Calculated properties

ScHfCoIr in F-43m
functional: DFT-r2SCAN
density of states at the Fermi level with spin-orbit coupling: 0.29 per eV per atom
cohesive energy including spin-orbit coupling: 6.06 eV atom⁻¹

Pt3Ga2Ge in P21/m
functional: DFT-r2SCAN
density of states at the Fermi level with spin-orbit coupling: 0.25 per eV per atom

HfBr3 (hafnium tribromide) in P63/mcm, #193
functional: r2SCAN+rVV10
density of states at the Fermi level with spin-orbit coupling: 0.27 per eV per atom

IrCu2Zn5 in I4/mmm
functional: DFT-r2SCAN
density of states at the Fermi level with spin-orbit coupling: 0.26 per eV per atom
cohesive energy including spin-orbit coupling: 2.87 eV atom⁻¹

intermetallic BaRh2Sn2 in I4/mmm, #139
functional: DFT-r2SCAN
density of states at the Fermi level with spin-orbit coupling: 0.34 per eV per atom

intermetallic Ta4MnNi in I422, #97
functional: DFT-r2SCAN
density of states at the Fermi level with spin-orbit coupling: 0.79 per eV per atom
cohesive energy including spin-orbit coupling: 6.41 eV atom⁻¹

intermetallic YPt10Bi in Pmmm, #47
functional: DFT-r2SCAN
density of states at the Fermi level with spin-orbit coupling: 0.69 per eV per atom

lanthanum manganese antimonide La4Mn3Sb8 in I-42m, #121
functional: r2SCAN+rVV10
density of states at the Fermi level with spin-orbit coupling: 0.30 per eV per atom

intermetallic Gd2Pt3InGa4 in Cmc21, #36
functional: DFT-r2SCAN
density of states at the Fermi level with spin-orbit coupling: 0.42 per eV per atom

scandium hafnium arsenide ScHfAs2 in R-3m, #166
functional: DFT-r2SCAN
density of states at the Fermi level with spin-orbit coupling: 0.39 per eV per atom

niobium gallium antimonide Nb5GaSb2 in I4/mcm, #140
functional: DFT-r2SCAN
density of states at the Fermi level with spin-orbit coupling: 0.45 per eV per atom

intermetallic Ag2Au7Ga2 in Immm, #71
functional: DFT-r2SCAN
density of states at the Fermi level with spin-orbit coupling: 0.26 per eV per atom